Simulation summary

| formula | symmetry | functional | result |
|---|---|---|---|
| monoclinic Cs4ZnGe3Cl12 | Cm | r2SCAN+rVV10 | cell volume V 1200 Å³; number of formula units Z 2; volume per atom 30.00 Å³ |
| rutile SnO2 | P42/mnm | r2SCAN meta-GGA | cell volume V 72.87 Å³; number of atoms in the cell 6 |